Compound & Space group & Method & Result \\
\hline
Pu$_{2}$Cl$_{8}$F & P$\bar{1}$, #2 & r2SCAN+rVV10 & average net Bader charge per Pu atom 2.34 e; average net Bader charge per Cl atom -0.49 e; average net Bader charge per F atom -0.74 e \\
Pu$_{2}$Ti$_{2}$O$_{7}$ & C2/m, #12 & r2SCAN+U & average net Bader charge per Pu atom 2.18 e; average net Bader charge per Ti atom 2.30 e; average net Bader charge per O atom -1.28 e \\
NiFeNbO$_{4}$F$_{2}$ & Pm, #6 & r2SCAN+U & average net Bader charge per Ni atom 1.49 e; average net Bader charge per Fe atom 1.99 e; average net Bader charge per Nb atom 2.87 e; average net Bader charge per O atom -1.21 e; average net Bader charge per F atom -0.77 e \\
Ba$_{4}$BiOTe & Cmcm, #63 & r2SCAN+rVV10 & average net Bader charge per Ba atom 1.24 e; average net Bader charge per Bi atom -1.92 e; average net Bader charge per O atom -1.48 e; average net Bader charge per Te atom -1.54 e \\
SrAgZn$_{11}$ & C2/m, #12 & r²SCAN & average net Bader charge per Sr atom 1.31 e; average net Bader charge per Ag atom -0.52 e; average net Bader charge per Zn atom -0.07 e \\
Ti$_{3}$AlC & Cmcm, #63 & r²SCAN & average net Bader charge per Ti atom 1.20 e; average net Bader charge per Al atom -1.42 e; average net Bader charge per C atom -2.18 e \\
Sr3Al4 & Immm & r²SCAN & average net Bader charge per Sr atom 1.32 e; average net Bader charge per Al atom -0.99 e \\
U$_{2}$ZrS$_{5}$ & Pnma, #62 & r²SCAN & average net Bader charge per U atom 1.93 e; average net Bader charge per Zr atom 2.15 e; average net Bader charge per S atom -1.20 e \\
C9H3BrOS2 & P-1 & r2SCAN+rVV10 & average net Bader charge per C atom 0.02 e; average net Bader charge per H atom 0.14 e; average net Bader charge per O atom -1.20 e; average net Bader charge per S atom 0.34 e; average net Bader charge per Br atom -0.04 e \\
Nb$_{12}$MoSn$_{3}$ & Pmmm, #47 & r²SCAN & average net Bader charge per Nb atom 0.33 e; average net Bader charge per Mo atom -0.89 e; average net Bader charge per Sn atom -1.01 e \\
Li$_{3}$Ni$_{3}$IO$_{8}$ & R$\bar{3}$m, #166 & r2SCAN+U & average net Bader charge per Li atom 0.91 e; average net Bader charge per Ni atom 1.30 e; average net Bader charge per I atom 3.57 e; average net Bader charge per O atom -1.27 e \\
SnF$_{3}$ & Fm$\bar{3}$m, #225 & r²SCAN & average net Bader charge per Sn atom 2.31 e; average net Bader charge per F atom -0.77 e \\
BaCo$_{2}$(PO$_{4}$)$_{2}$ & P2$_{1}$/c, #14 & r2SCAN+U & average net Bader charge per Ba atom 1.72 e; average net Bader charge per Co atom 1.44 e; average net Bader charge per P atom 3.86 e; average net Bader charge per O atom -1.54 e \\
La$_{2}$MgRh$_{3}$P$_{4}$ & P$\bar{4}$m2, #115 & r²SCAN & average net Bader charge per La atom 1.58 e; average net Bader charge per Mg atom 1.62 e; average net Bader charge per Rh atom -0.51 e; average net Bader charge per P atom -0.82 e \\
La3Ni2Pd2Ge4 & Immm & r²SCAN & average net Bader charge per La atom 1.58 e; average net Bader charge per Ni atom -0.35 e; average net Bader charge per Pd atom -0.90 e; average net Bader charge per Ge atom -0.56 e \\
Sc$_{3}$Rh$_{2}$Au & P4/mmm, #123 & r²SCAN & average net Bader charge per Sc atom 1.60 e; average net Bader charge per Rh atom -1.67 e; average net Bader charge per Au atom -1.46 e \\